Calculated properties

Task: estimate the r2SCAN meta-GGA result for Ca3Ga (No. 11).
Answer: formation enthalpy -0.25 eV per atom

Task: estimate the rev-vdW-DF2 result for Cs2Sr(CO3)2 (No. 166).
Answer: formation enthalpy -2.11 eV per atom

Q: What does r2SCAN meta-GGA give for Zr2SbP (No. 194)?
A: The formation enthalpy is -1.29 eV per atom.

Task: estimate the r²SCAN+rVV10 result for Tl2InAt3 (Immm).
Answer: formation enthalpy -0.49 eV per atom

Task: estimate the SCAN+rVV10 result for CsClF6 (No. 166).
Answer: formation enthalpy -1.38 eV per atom

Q: What does PET-OMat-S (machine-learned potential) give for LiCuIn2Te2Se2 (No. 42)?
A: The formation enthalpy is -0.55 eV per atom.

Q: What does r2SCAN meta-GGA give for BaPu2O6 (No. 162)?
A: The formation enthalpy is -3.06 eV per atom.

Q: What does r2SCAN meta-GGA give for Mg3CrAu12 (No. 123)?
A: The formation enthalpy is -0.30 eV per atom.

Q: What does r2SCAN meta-GGA give for TbNi5Ge3 (Pnma)?
A: The formation enthalpy is -0.53 eV per atom.

Q: What does r²SCAN+rVV10 give for NiGeSb (No. 14)?
A: The formation enthalpy is -0.16 eV per atom.

Task: estimate the RPA@r²SCAN result for Ti4CO2N (No. 123) (1:1 superlattice).
Answer: formation enthalpy -1.98 eV per atom

Q: What does r2SCAN meta-GGA give for UAl4 (uranium tetraaluminide) (No. 74)?
A: The formation enthalpy is -0.23 eV per atom.
Measurements on UAl4 (Imma) find a formation enthalpy of -31 kcal/mol (298 K).

Q: What does r2SCAN meta-GGA give for MnAu6Ga2 (C2/c)?
A: The formation enthalpy is -0.14 eV per atom.

Q: What does AM05 give for Ge5S3Se2 (No. 166) (remark: doubtful: it includes the strain energy of another functional's geometry)?
A: The formation enthalpy is -0.19 eV per atom.

Q: What does DFT (PBEsol) give for Sr2NbSnO6 (No. 87)?
A: The formation enthalpy is -2.56 eV per atom.

Task: estimate the HSE06 hybrid DFT result for InGaAl2O6 (No. 15).
Answer: formation enthalpy -2.38 eV per atom

Task: estimate the DFT-LDA result for Cu3Al3Se4S2 (No. 8).
Answer: formation enthalpy -0.63 eV per atom

Q: What does DFT (PBEsol) give for CaPdCu (No. 74)?
A: The formation enthalpy is -0.48 eV per atom.

Q: What does r²SCAN+U give for BaCr(BO3)2 (No. 2)?
A: The formation enthalpy is -2.67 eV per atom.

Q: What does r2SCAN meta-GGA give for Ti2Ru2Rh2Ga3 (No. 139)?
A: The formation enthalpy is -0.69 eV per atom.

Task: estimate the r²SCAN+rVV10 result for Ge3Ga2Te6 (No. 166).
Answer: formation enthalpy -0.11 eV per atom

Q: What does r2SCAN meta-GGA give for Hf4Ta2C3As3 (No. 15)?
A: The formation enthalpy is -0.99 eV per atom.

Q: What does mBEEF give for BaCaSb (P4/nmm)?
A: The formation enthalpy is -0.89 eV per atom.

Task: estimate the HSE06 hybrid DFT result for KAgHgS2 (C2/m).
Answer: formation enthalpy -0.56 eV per atom